DFT (r2SCAN) run on KLiN6Si4 (Cm) finished: computed smallest direct gap = 4.70 eV
hybrid DFT (HSE06) run on Cl8Cu2TcTl (P-1) finished: computed smallest direct gap = 0.98 eV
hybrid DFT (HSE06) run on AgGaS4Si (I-4) finished: computed smallest direct gap = 3.86 eV, computed Eg (with SOC) = 3.42 eV
hybrid DFT (HSE06) run on Ga2SiS (I-42d) finished: computed smallest direct gap = 2.18 eV, density ρ = 3.82 g/cm^3, energy above the convex hull of competing phases = 60 meV/atom
hybrid DFT (HSE06) run on Al25LaO38 (P-6m2) finished: computed smallest direct gap = 1.70 eV, density ρ = 4.01 g/cm^3, energy above the convex hull of competing phases = 82 meV/atom
hybrid DFT (HSE06) run on CrCsF6H2 (C2/c) finished: computed smallest direct gap = 5.32 eV
hybrid DFT (HSE06) run on Ca2CuO8Rh3 (Cm) finished: computed smallest direct gap = 0.83 eV
hybrid DFT (HSE06) run on C10H10FNO3S (P-1) finished: computed smallest direct gap = 2.49 eV, computed Eg (with SOC) = 2.49 eV
hybrid DFT (HSE06) run on Rb2ZrIBr5 (I4mm) finished: computed smallest direct gap = 3.21 eV, computed Eg (with SOC) = 2.94 eV, computed minimum direct band gap with spin-orbit coupling = 2.94 eV
hybrid DFT (HSE06) run on Br8MnPb2Sn (P2/m) finished: computed smallest direct gap = 3.14 eV, computed Eg (with SOC) = 2.63 eV
hybrid DFT (HSE06) run on F6HgKRb (P3m1) finished: computed smallest direct gap = 2.51 eV, computed Eg (with SOC) = 2.39 eV
hybrid DFT (HSE06) run on GeInSe (R-3m) finished: computed smallest direct gap = 0.75 eV, computed Eg (with SOC) = 0.72 eV
BLYP run on Bi2I4O13 (P2_12_12_1) finished: computed smallest direct gap = 3.17 eV
hybrid DFT (HSE06) run on GaCl3 (Cmce) finished: computed smallest direct gap = 5.43 eV
r2SCAN+rVV10 run on Cu2BeSnSe4 (I-4) finished: computed smallest direct gap = 0.50 eV
DFT (r2SCAN) run on Ba2TiO4 (I4/mmm) finished: computed smallest direct gap = 2.39 eV